Calculated properties

With r2SCAN+rVV10 with HSE06 band edges, we obtain for CaGa4O7(100) on a NiO(100) substrate a valence band lineup (CaGa4O7 measured from NiO) of -0.746 eV and a conduction band lineup (CaGa4O7 measured from NiO) of -0.889 eV.
Calculations on ZrGeTe4(010) on a Na2PtO2(001) substrate with r2SCAN+rVV10 with HSE06 band edges yield a valence band lineup (ZrGeTe4 measured from Na2PtO2) of 0.280 eV and a conduction band lineup (ZrGeTe4 measured from Na2PtO2) of -2.27 eV.
Calculations on Y2S3(10-1) on a CdTe(110) substrate with r2SCAN+rVV10 with HSE06 band edges yield a valence band lineup (Y2S3 measured from CdTe) of -0.32 eV and a conduction band lineup (Y2S3 measured from CdTe) of 0.73 eV.
Calculations on Pnma CaTiO3(100) on F-43m AlSb(110) with r2SCAN+rVV10 with HSE06 band edges yield a valence band lineup (CaTiO3 measured from AlSb) of -3.09 eV and a conduction band lineup (CaTiO3 measured from AlSb) of -0.717 eV.
Calculations on P31c Si3N4(10-10) on Cmc21 ZrGeTe4(010) with r2SCAN+rVV10 with HSE06 band edges yield a valence band lineup (Si3N4 measured from ZrGeTe4) of -1.24 eV and a conduction band lineup (Si3N4 measured from ZrGeTe4) of 4.27 eV.
Calculations on R-3m Ge4As2Te7(0001) on P-1 In4Sn3O12(001) with r2SCAN+rVV10 with HSE06 band edges yield a valence band lineup (Ge4As2Te7 measured from In4Sn3O12) of 3.06 eV and a conduction band lineup (Ge4As2Te7 measured from In4Sn3O12) of 0.44 eV.
With r2SCAN+rVV10 with HSE06 band edges, we obtain for trigonal La2O3(0001) on an InGaO3(10-10) substrate, coincidence cell 2 a valence band lineup (La2O3 measured from InGaO3) of 0.122 eV and a conduction band lineup (La2O3 measured from InGaO3) of 2.10 eV.
With r2SCAN+rVV10 with HSE06 band edges, we obtain for Immm Rb2PtS2(001) on Pbcn Rh2O3(100) a valence band lineup (Rb2PtS2 measured from Rh2O3) of -0.82 eV and a conduction band lineup (Rb2PtS2 measured from Rh2O3) of -0.97 eV.
Calculations on InGaP2(100) [zincblende (110)] on a cubic CdS(110) substrate with r2SCAN+rVV10 with dielectric-dependent hybrid r2SCAN band edges (remark: not checked against measurements) yield a valence band lineup (InGaP2 measured from CdS) of 1.22 eV and a conduction band lineup (InGaP2 measured from CdS) of 0.51 eV.
Calculations on NaF(100) on a SrO(100) substrate with r2SCAN+rVV10 with HSE06 band edges yield a valence band lineup (NaF measured from SrO) of -3.91 eV and a conduction band lineup (NaF measured from SrO) of 0.153 eV.
Calculations on CdSnP2(100) on an AlInAs2(001) [zincblende (100)] substrate, coincidence cell 3 with r2SCAN+rVV10 (remark: not checked against measurements) yield a valence band lineup (CdSnP2 measured from AlInAs2) of -0.12 eV and a conduction band lineup (CdSnP2 measured from AlInAs2) of -0.42 eV.
With r2SCAN+rVV10 with HSE06 band edges, we obtain for Al4C3(0001) on an AuBr(001) substrate a valence band lineup (Al4C3 measured from AuBr) of 1.00 eV and a conduction band lineup (Al4C3 measured from AuBr) of 0.64 eV.
With r2SCAN+rVV10 with HSE06 band edges, we obtain for ZnPdF6(0001) on a CaPtF6(01-12) substrate a valence band lineup (ZnPdF6 measured from CaPtF6) of -1.98 eV and a conduction band lineup (ZnPdF6 measured from CaPtF6) of -2.72 eV.
Calculations on P-4m2 InGaP2(112) [zincblende (110)] on I-42d ZnSiAs2(110), fit 3 with r2SCAN+rVV10 with HSE06 band edges (remark: not checked against measurements) yield a valence band lineup (InGaP2 measured from ZnSiAs2) of -0.24 eV and a conduction band lineup (InGaP2 measured from ZnSiAs2) of -0.16 eV.
Calculations on cubic ZrO2(111) on a ZnO(10-10) substrate with r2SCAN+rVV10 with HSE06 band edges yield a valence band lineup (ZrO2 measured from ZnO) of -0.47 eV and a conduction band lineup (ZrO2 measured from ZnO) of 2.00 eV.
With r2SCAN+rVV10 with HSE06 band edges, we obtain for Si2N2O(110) on an InSe(0001) (P63/mmc) substrate a valence band lineup (Si2N2O measured from InSe) of -0.81 eV and a conduction band lineup (Si2N2O measured from InSe) of 4.72 eV.
Calculations on R3c BiFeO3(11-20) on P-4m2 AlInP2(112) [zincblende (110)] with r2SCAN+rVV10 with HSE06 band edges yield a valence band lineup (BiFeO3 measured from AlInP2) of -1.44 eV and a conduction band lineup (BiFeO3 measured from AlInP2) of -0.24 eV.
With r2SCAN+rVV10 with HSE06 band edges, we obtain for P42/ncm AuI(001) on Fd-3m Si(100) a valence band lineup (AuI measured from Si) of -0.593 eV and a conduction band lineup (AuI measured from Si) of 0.393 eV.
With r2SCAN+rVV10 with HSE06 band edges, we obtain for I4mm BaSrTi2O6(110) [perovskite (100)] on Immm K2PtS2(011) a valence band lineup (BaSrTi2O6 measured from K2PtS2) of -2.43 eV and a conduction band lineup (BaSrTi2O6 measured from K2PtS2) of -1.53 eV.
Calculations on F-43m CdS(110) on P-4m2 AlInP2(112) [zincblende (110)], fit 2 with HSE06 (remark: not checked against measurements) yield a valence band lineup (CdS measured from AlInP2) of -0.83 eV and a conduction band lineup (CdS measured from AlInP2) of -0.91 eV.
With r2SCAN+rVV10 with HSE06 band edges, we obtain for Mg2Si(110) on a TiO2(110) (P42/mnm) substrate a valence band lineup (Mg2Si measured from TiO2) of 3.04 eV and a conduction band lineup (Mg2Si measured from TiO2) of 0.202 eV.
Calculations on YPtSb(110) on a GeSe(100) substrate with r2SCAN+rVV10 with HSE06 band edges yield a valence band lineup (YPtSb measured from GeSe) of 0.96 eV and a conduction band lineup (YPtSb measured from GeSe) of 0.27 eV.
With r2SCAN+rVV10 with HSE06 band edges, we obtain for Si2N2O(110) on a Ca2ZnN2(001) substrate a valence band lineup (Si2N2O measured from Ca2ZnN2) of -1.52 eV and a conduction band lineup (Si2N2O measured from Ca2ZnN2) of 3.53 eV.
Calculations on orthorhombic BaTiO3(010) on a GaAs(110) substrate with r2SCAN+rVV10 with HSE06 band edges yield a valence band lineup (BaTiO3 measured from GaAs) of -3.47 eV and a conduction band lineup (BaTiO3 measured from GaAs) of -1.26 eV.
With r2SCAN+rVV10 with HSE06 band edges, we obtain for SiC(110) (F-43m) on a CuGaO2(01-12) substrate a valence band lineup (SiC measured from CuGaO2) of -0.52 eV and a conduction band lineup (SiC measured from CuGaO2) of -0.73 eV.